At the r2SCAN+U level, CoMn2O4 (I41/amd) shows a root mean square atomic displacement (Co, ∥ c, 298 K) of 0.074 Å, a root mean square atomic displacement (Co, ⊥ c, 298 K) of 0.072 Å, a root mean square atomic displacement (Mn, ∥ c, 298 K) of 0.076 Å, a root mean square atomic displacement (Mn, ⊥ c, 298 K) of 0.062 Å, a root mean square atomic displacement (O, ∥ c, 298 K) of 0.084 Å and a root mean square atomic displacement (O, ⊥ c, 298 K) of 0.071 Å.
According to r2SCAN, IrSiTe (P21/c) has an rms displacement u_rms of Ir along [100] at T = 298 K of 0.054 Å, an rms displacement u_rms of Ir along [010] at T = 298 K of 0.053 Å, a root mean square atomic displacement (Ir, ∥ c, 298 K) of 0.053 Å, an rms displacement u_rms of Si along [100] at T = 298 K of 0.066 Å, an rms displacement u_rms of Si along [010] at T = 298 K of 0.064 Å and a root mean square atomic displacement (Si, ∥ c, 298 K) of 0.064 Å.